Simulation summary

* Sc$_{6}$IrCo$_{5}$ (Cmmm): DFT-HSE06 (remark: other calculations of this phase find no net moment) net magnetic moment 1.10 μB/formula unit
* SiTe$_{3}$ (P2$_{1}$/c): DFT-r2SCAN net magnetic moment 0.00 μB/formula unit
* Er$_{6}$MnAl$_{5}$O$_{18}$ (P-1): DFT-r2SCAN (remark: 4f moments left out; the magnetic order is undecided) net magnetic moment 4.00 μB/formula unit
* MnSc$_{2}$S$_{2}$Se$_{2}$ (P1): r2SCAN+rVV10 (remark: another spin order may be lower) net magnetic moment 5.00 μB/formula unit
* HfNi$_{6}$Al (P4/mmm): DFT-r2SCAN net magnetic moment 0.6 μB/formula unit
* ZrNbSi$_{2}$ (P2$_{1}$/c): DFT-r2SCAN net magnetic moment 0.00 μB/formula unit
* SrMn$_{2}$O$_{4}$ (P2$_{1}$/m): r2SCAN+rVV10 net magnetic moment 0.00 μB/formula unit
* cubic IrCa$_{3}$Cl$_{3}$ (Pm-3m): r2SCAN+rVV10 net magnetic moment 0.00 μB/formula unit
* InNbCu$_{4}$ (F-43m): vdW-DF-cx (remark: doubtful: a missing or small moment may come from starting with too little spin, or none) net magnetic moment 0.00 μB/formula unit
* Ba$_{2}$P$_{2}$Se$_{6}$ (P2$_{1}$/c): r2SCAN+rVV10 net magnetic moment 0.00 μB/formula unit
* YFe$_{2}$CoH$_{6}$ (Amm2): DFT-PBEsol (remark: another spin order may be lower) net magnetic moment 3.12 μB/formula unit
* Tb$_{2}$Ta$_{2}$C$_{3}$ (R-3m): DFT-r2SCAN (remark: 4f moments left out) net magnetic moment 0.00 μB/formula unit
* LiSmTe$_{2}$ (R-3m): DFT-PBEsol (remark: other calculations of this phase find no net moment) net magnetic moment 5.09 μB/formula unit
* Sc$_{3}$CrN$_{4}$ (P2/c): DFT-HSE06 net magnetic moment 0.00 μB/formula unit
* Li$_{2}$Rh (I4/mcm): DFT-r2SCAN net magnetic moment 0.00 μB/formula unit
* Pa$_{3}$Ge (Pm-3m): DFT-PBEsol net magnetic moment 0.00 μB/formula unit
* MgPtO$_{3}$ (R-3): r2SCAN+rVV10 net magnetic moment 0.00 μB/formula unit
* Mn$_{2}$P$_{2}$As$_{3}$Br$_{2}$Cl (Cm): vdW-DF-cx (remark: another spin order may be lower) net magnetic moment 8.73 μB/formula unit
* MgBeSe2 (I-42d): DFT-HSE06 net magnetic moment 0.00 μB/formula unit
* Ba$_{3}$HfSn$_{12}$O$_{16}$ (Pm): DFT-r2SCAN net magnetic moment 0.00 μB/formula unit
* FeIr$_{2}$ (P-3m1): DFT-r2SCAN (remark: other calculations of this phase find no net moment) net magnetic moment 2.99 μB/formula unit
* Ba$_{2}$CrNbS$_{5}$O (I4mm): LAK (remark: not the ground state) net magnetic moment 2.99 μB/formula unit
* Rh$_{2}$FeSn (I4/mmm): OFR2 net magnetic moment 3.98 μB/formula unit
* Sn$_{5}$GeSi$_{2}$ (I-4): DFT-r2SCAN net magnetic moment 0.00 μB/formula unit